We ran DFT-r2SCAN on rhombohedral Li<sub>3</sub>Sc<sub>5</sub>S<sub>8</sub> (R-3m) and found that its G-modulus is 53 GPa and its Young's modulus of elasticity is 129 GPa.
We ran DFT-r2SCAN on rhombohedral Ni<sub>2</sub>InSnO<sub>6</sub> (R3) and found that its G-modulus is 78 GPa and its Young's modulus of elasticity is 205 GPa.
We ran r2SCAN+U on hexagonal Zn<sub>2</sub>Mo<sub>3</sub>O<sub>8</sub> (P6<sub>3</sub>mc) and found that its G-modulus is 75.2 GPa, its Young's modulus of elasticity is 199 GPa, its Poisson coefficient is 0.33, its calculated density is 6.35 g/cm3, its incompressibility K is 187 GPa and its universal anisotropy index A^U is 0.73.
When Mn3Pd (Pm-3n) is calculated with DFT-r2SCAN, the G-modulus is 59 GPa and the Young's modulus of elasticity is 149 GPa.
When orthorhombic Cu<sub>5</sub>Te<sub>4</sub> (Amm2) is calculated with DFT-r2SCAN, the G-modulus is 19 GPa and the Young's modulus of elasticity is 51 GPa.
When Ti8V15O52(AsO4) (R3) is calculated with DFT-r2SCAN, the G-modulus is 38 GPa and the Young's modulus of elasticity is 70 GPa.
We ran DFT-r2SCAN on orthorhombic BaAg<sub>2</sub>TiS<sub>4</sub> (I222) and found that its G-modulus is 14.7 GPa, its Young's modulus of elasticity is 39.3 GPa, its Poisson coefficient is 0.34, its calculated density is 4.54 g/cm3, its incompressibility K is 39.7 GPa and its universal anisotropy index A^U is 0.43.
When orthorhombic Y<sub>2</sub>Ga<sub>3</sub> (Cmcm) is calculated with DFT-r2SCAN, the G-modulus is 56.5 GPa, the Young's modulus of elasticity is 136 GPa, the Poisson coefficient is 0.21, the calculated density is 5.81 g/cm3, the incompressibility K is 75.8 GPa and the universal anisotropy index A^U is 0.21.
When Mg3ZnO4 (Pm-3m) is calculated with DFT-r2SCAN, the G-modulus is 119 GPa, the Young's modulus of elasticity is 290 GPa, the Poisson coefficient is 0.22, the calculated density is 4.46 g/cm3, the incompressibility K is 173 GPa and the universal anisotropy index A^U is 0.19.
When K3Rh(C2O4)2Cl2·4H2O (C2/m) is calculated with DFT-r2SCAN, the G-modulus is 11.2 GPa, the Young's modulus of elasticity is 29.0 GPa, the Poisson coefficient is 0.30, the calculated density is 2.35 g/cm3, the incompressibility K is 23.0 GPa and the universal anisotropy index A^U is 0.64.
When tetragonal Ti<sub>4</sub>Pt<sub>5</sub>Zn (P4/mmm) is calculated with DFT-r2SCAN, the G-modulus is 96.2 GPa, the Young's modulus of elasticity is 250 GPa, the Poisson coefficient is 0.30, the calculated density is 13.5 g/cm3, the incompressibility K is 207 GPa and the universal anisotropy index A^U is 0.60.
When orthorhombic TiTa<sub>2</sub>C<sub>3</sub> (Immm) is calculated with DFT-r2SCAN, the G-modulus is 230 GPa, the Young's modulus of elasticity is 555 GPa, the Poisson coefficient is 0.21, the calculated density is 11.4 g/cm3, the incompressibility K is 315 GPa and the universal anisotropy index A^U is 0.11.
When hexagonal FeCo<sub>3</sub>Ni<sub>2</sub> (P-62m) is calculated with DFT-r2SCAN, the G-modulus is 79 GPa and the Young's modulus of elasticity is 211 GPa.
We ran DFT-r2SCAN on orthorhombic NaCa<sub>2</sub>ScO<sub>4</sub> (Cmmm) and found that its G-modulus is 82 GPa and its Young's modulus of elasticity is 199 GPa.
When orthorhombic LaCu<sub>5</sub>In (Pnnm) is calculated with DFT-r2SCAN, the G-modulus is 38 GPa and the Young's modulus of elasticity is 102 GPa.
When orthorhombic ScPt<sub>2</sub>In<sub>2</sub> (Pmmn) is calculated with r2SCAN+rVV10, the G-modulus is 38 GPa and the Young's modulus of elasticity is 105 GPa.
When hexagonal ZrAgZn (P6<sub>3</sub>/mmc) is calculated with DFT-r2SCAN, the G-modulus is 42.8 GPa, the Young's modulus of elasticity is 114 GPa, the Poisson coefficient is 0.33, the calculated density is 8.31 g/cm3, the incompressibility K is 110 GPa and the universal anisotropy index A^U is 1.5.
When HfNb2P (Cmcm) is calculated with DFT-r2SCAN, the G-modulus is 97.8 GPa, the Young's modulus of elasticity is 248 GPa, the Poisson coefficient is 0.27, the calculated density is 9.41 g/cm3, the incompressibility K is 179 GPa and the universal anisotropy index A^U is 0.09.
We ran DFT-r2SCAN on La2ZrN2S2 (I4/mmm) and found that its G-modulus is 68.3 GPa, its Young's modulus of elasticity is 172 GPa, its Poisson coefficient is 0.26, its calculated density is 5.69 g/cm3, its incompressibility K is 115 GPa and its universal anisotropy index A^U is 0.65.
When monoclinic Hf<sub>2</sub>Ti<sub>2</sub>C<sub>3</sub> (C2/m) is calculated with DFT-r2SCAN, the G-modulus is 151 GPa, the Young's modulus of elasticity is 359 GPa, the Poisson coefficient is 0.19, the calculated density is 8.91 g/cm3, the incompressibility K is 194 GPa and the universal anisotropy index A^U is 0.11.
When hexagonal PaPt<sub>3</sub> (P6<sub>3</sub>/mmc) is calculated with DFT-r2SCAN, the G-modulus is 61.5 GPa, the Young's modulus of elasticity is 169 GPa, the Poisson coefficient is 0.37, the calculated density is 18.8 g/cm3, the incompressibility K is 217 GPa and the universal anisotropy index A^U is 0.83.
We ran DFT-r2SCAN on trigonal diniobium carbide (P-3m1) and found that its G-modulus is 99.7 GPa, its Young's modulus of elasticity is 262 GPa, its Poisson coefficient is 0.31, its calculated density is 7.75 g/cm3, its incompressibility K is 231 GPa and its universal anisotropy index A^U is 1.9. Measurements on it find a density of 7.85 g/cm³ (Mo2C type, x-ray).
We ran DFT-r2SCAN on LaIrZn (Pnma) and found that its G-modulus is 29.1 GPa, its Young's modulus of elasticity is 79.7 GPa, its Poisson coefficient is 0.37, its calculated density is 10.6 g/cm3, its incompressibility K is 102 GPa and its universal anisotropy index A^U is 0.33.
We ran r2SCAN+rVV10 on orthorhombic potassium triselenide (Cmc2<sub>1</sub>) and found that its G-modulus is 12.1 GPa, its Young's modulus of elasticity is 30.1 GPa, its Poisson coefficient is 0.25, its calculated density is 3.51 g/cm3, its incompressibility K is 19.7 GPa and its universal anisotropy index A^U is 0.21. Measurements on it find a density of 3.31 g/cm³ (directly measured, not X-ray density).
We ran DFT-r2SCAN on monoclinic BiSc<sub>3</sub>S<sub>6</sub> (P2<sub>1</sub>/m) and found that its G-modulus is 35.7 GPa, its Young's modulus of elasticity is 92.3 GPa, its Poisson coefficient is 0.29, its calculated density is 4.24 g/cm3, its incompressibility K is 73.3 GPa and its universal anisotropy index A^U is 0.73.
When kesterite Ag<sub>2</sub>ZnSnTe<sub>4</sub> is calculated with DFT-r2SCAN, the G-modulus is 16 GPa and the Young's modulus of elasticity is 42 GPa.
When orthorhombic La<sub>2</sub>Os (Pnma) is calculated with DFT-r2SCAN, the G-modulus is 20 GPa and the Young's modulus of elasticity is 54.4 GPa.
When monoclinic La<sub>2</sub>Ni<sub>2</sub>O<sub>5</sub> (C2/c) is calculated with r2SCAN+U, the G-modulus is 41 GPa and the Young's modulus of elasticity is 111 GPa.
When tetragonal Pt<sub>2</sub>CuSn (I4/mmm) is calculated with DFT-r2SCAN, the G-modulus is 57.7 GPa, the Young's modulus of elasticity is 158 GPa, the Poisson coefficient is 0.37, the calculated density is 15.3 g/cm3, the incompressibility K is 196 GPa and the universal anisotropy index A^U is 0.44.
When Sc3Pd4Zn (R-3m) is calculated with DFT-r2SCAN, the G-modulus is 23.7 GPa, the Young's modulus of elasticity is 66.8 GPa, the Poisson coefficient is 0.41, the calculated density is 7.72 g/cm3, the incompressibility K is 126 GPa and the universal anisotropy index A^U is 2.1.
We ran DFT-r2SCAN on monoclinic tungsten diarsenide (C2/m) and found that its G-modulus is 95 GPa and its Young's modulus of elasticity is 239 GPa.
When cubic NbFe<sub>2</sub> (Fd-3m) is calculated with DFT-r2SCAN, the G-modulus is 90.1 GPa, the Young's modulus of elasticity is 231 GPa, the Poisson coefficient is 0.28, the calculated density is 8.29 g/cm3, the incompressibility K is 178 GPa and the universal anisotropy index A^U is 0.08.